Computed values

We ran r2SCAN+rVV10 on Rb4BeP2 (rubidium beryllium phosphide) (R-3m, rhombohedral) and found that its unit cell volume (hexagonal axes, 21 atoms) is 743.2 Å³.

When cervantite (antimony tetroxide) is calculated with MS2, the unit cell volume is 313.9 Å³, the number of atoms in the cell is 24 and the volume per atom is 13.08 Å³.